Ca2Ag3ZnSn4 [P-4m2] was studied in r2SCAN meta-GGA, where its 450 nm reflectance equals 55 %, its 550 nm reflectance equals 49 %, its 633 nm reflectance equals 50 % and its 650 nm reflectance equals 52 %.
Within r2SCAN meta-GGA, Sr2Ni4GeP3 [P-4m2] is found to have a 450 nm reflectance of 31 %, a 550 nm reflectance of 44 %, a 633 nm reflectance of 54 % and a 650 nm reflectance of 55 %.